Calculated properties

Ga3OsSc4 (space group #123) / DFT-r2SCAN / energy above the ground-state hull 10 meV atom⁻¹ / cohesive energy per atom 4.75 eV per atom / total density of states (TDOS) at E_F 0.33 per eV per atom / bare Sommerfeld coefficient 6.24 mJ/(mol K²) / density ρ 6.64 g/cm^3 / E_form (SOC) -0.652 eV per atom
Pt3Pd4P2 (space group #2) / DFT-r2SCAN / energy above the ground-state hull 38 meV atom⁻¹ / cohesive energy per atom 4.85 eV per atom / total density of states (TDOS) at E_F 0.45 per eV per atom / bare Sommerfeld coefficient 9.54 mJ/(mol K²) / density ρ 12.74 g/cm^3 / E_form (SOC) -0.366 eV per atom
Mg3Tl5Br12 (space group #189) / r²SCAN+rVV10 / energy above the ground-state hull 41 meV atom⁻¹ / cohesive energy per atom 2.98 eV per atom / total density of states (TDOS) at E_F 0.31 per eV per atom / bare Sommerfeld coefficient 14.6 mJ/(mol K²) / density ρ 5.72 g/cm^3 / E_form (SOC) -1.191 eV per atom
PtCa2Si (space group #38) / DFT-r2SCAN / energy above the ground-state hull 52 meV atom⁻¹ / cohesive energy per atom 4.48 eV per atom / total density of states (TDOS) at E_F 0.54 per eV per atom / bare Sommerfeld coefficient 5.08 mJ/(mol K²) / density ρ 5.13 g/cm^3 / E_form (SOC) -0.838 eV per atom
Y3ScRu8 (space group R3m) / DFT-r2SCAN / energy above the ground-state hull 37 meV atom⁻¹ / cohesive energy per atom 5.86 eV per atom / total density of states (TDOS) at E_F 0.86 per eV per atom / bare Sommerfeld coefficient 24.4 mJ/(mol K²) / density ρ 8.96 g/cm^3
LaZn2 (space group P63/mmc) / DFT-r2SCAN / energy above the ground-state hull 50 meV atom⁻¹ / cohesive energy per atom 2.64 eV per atom / total density of states (TDOS) at E_F 0.45 per eV per atom / bare Sommerfeld coefficient 3.21 mJ/(mol K²) / density ρ 7.17 g/cm^3
Fe2VNb (space group #123) / DFT-r2SCAN / energy above the ground-state hull 103 meV atom⁻¹ / cohesive energy per atom 5.10 eV per atom / total density of states (TDOS) at E_F 0.74 per eV per atom / bare Sommerfeld coefficient 7.00 mJ/(mol K²) / density ρ 7.77 g/cm^3
Mo4Ta5Ti (space group #123) / DFT-r2SCAN / energy above the ground-state hull 31 meV atom⁻¹ / cohesive energy per atom 6.84 eV per atom / total density of states (TDOS) at E_F 0.92 per eV per atom / bare Sommerfeld coefficient 21.6 mJ/(mol K²) / density ρ 13.18 g/cm^3 / E_form (SOC) -0.144 eV per atom
Pt5B (space group #14) / DFT-r2SCAN / energy above the ground-state hull 45 meV atom⁻¹ / cohesive energy per atom 5.88 eV per atom / total density of states (TDOS) at E_F 0.70 per eV per atom / bare Sommerfeld coefficient 9.96 mJ/(mol K²) / density ρ 19.19 g/cm^3 / E_form (SOC) -0.091 eV per atom
Ba2ZnIn4Ge3 (space group P-4m2) / DFT-r2SCAN / energy above the ground-state hull 76 meV atom⁻¹ / cohesive energy per atom 3.06 eV per atom / total density of states (TDOS) at E_F 0.29 per eV per atom / bare Sommerfeld coefficient 6.9 mJ/(mol K²) / density ρ 6.32 g/cm^3
AuRhLa3O (space group #11) / DFT-r2SCAN / energy above the ground-state hull 48 meV atom⁻¹ / cohesive energy per atom 5.48 eV per atom / total density of states (TDOS) at E_F 0.55 per eV per atom / bare Sommerfeld coefficient 7.74 mJ/(mol K²) / density ρ 7.50 g/cm^3 / E_form (SOC) -1.561 eV per atom
Ga5RhY (space group #123) / DFT-r2SCAN / energy above the ground-state hull 14 meV atom⁻¹ / cohesive energy per atom 4.01 eV per atom / total density of states (TDOS) at E_F 0.26 per eV per atom / bare Sommerfeld coefficient 4.20 mJ/(mol K²) / density ρ 7.14 g/cm^3